Computed values

a NbSb2 (001)/Bi2SiO5 (100) junction was studied in r2SCAN+rVV10 (remark: this method failed a lab check: work of separation), where its work per unit area to separate the interface into two free surfaces equals 2.47 J m⁻².